| compound | symmetry | case | functional | result |
|---|---|---|---|---|
| ZnNiHfO4 | Imma | - | r2SCAN+U | nearest-neighbour bond length d(Zn–O) 1.98 angstrom; nearest-neighbour bond length d(Hf–O) 2.07 angstrom; nearest-neighbour bond length d(Ni–O) 2.09 angstrom |
| AuKSe(010) | Cmcm | 12.2 Å thick film | DFT-PBEsol | valence band maximum below the vacuum level 4.36 eV |